Simulation summary

When SnGeS₄ (I-4, #82) is calculated with PET-OMAD-S (machine-learned potential), the unit cell volume is 306.3 Å³ and the number of formula units Z is 2.
When RbTaTeO₆ (P2/c, #13) is calculated with r²SCAN, the cell volume is 544.3 Å³, the number of formula units Z is 4 and the volume per atom is 15.12 Å³.
We ran r²SCAN on DyCo₂Ge₂ (I4/mmm, #139) and found that its unit cell volume is 156.9 Å³ and its number of atoms in the cell is 10.
We ran r²SCAN on Y₃PtNi₂ (P4/mmm, #123) and found that its cell volume V is 119.1 Å³, its number of formula units Z is 1 and its volume per atom is 19.84 Å³.
When Pb₂SnS₃ (P-3m1, #164) is calculated with PBEsol, the cell volume is 150.1 Å³ and the number of formula units Z is 1.
When ZnP₂ (Pna2₁, #33) is calculated with PET-OMat-S+D3(BJ) (machine-learned potential), the cell volume (12 atoms) is 232.7 Å³ and the volume per atom is 19.39 Å³.
When CdS (P6₃mc, #186) is calculated with PET-MAD-S 1.6 (machine-learned potential), the cell volume is 202.8 Å³ and the number of atoms in the cell is 8.
When YOBr (R-3m, #166) is calculated with LDA, the unit-cell volume (hexagonal axes, 18 atoms) is 351.3 Å³.
When ZrNiSi2 (P4/nmm) is calculated with HSE06, the unit-cell volume (Z = 2) is 120.4 Å³.
We ran r²SCAN on Ti₂Nb₃ (I4/mmm, #139) and found that its unit cell volume (10 atoms) is 175.3 Å³ and its volume per atom is 17.53 Å³.
We ran r2SCAN+rVV10 on PbTiO₄ (Pc, #7) and found that its volume of the conventional unit cell (36 atoms) is 420.8 Å³.
We ran PBEsol on Mg₂Ir₃Ge (P6₃/mmc, #194) and found that its unit cell volume (12 atoms) is 189.8 Å³ and its volume per atom is 15.82 Å³.
We ran r²SCAN on Sc₃Sb₂Se (C2/m, #12) and found that its cell volume V is 570.0 Å³ and its number of atoms in the cell is 24.
When Fe (Fm-3m) is calculated with PBE (remark: doubtful), the unit cell volume is 41.52 Å³ and the number of atoms in the cell is 4.
We ran PET-OMAD-S (machine-learned potential) on Ba2In2Bi2P (C2/m) and found that its unit cell volume is 449.9 Å³, its number of formula units Z is 2 and its volume per atom is 32.14 Å³.
When Sr₃Sn₅ (Cmcm, #63) is calculated with r²SCAN, the unit cell volume (Z = 4) is 1017 Å³.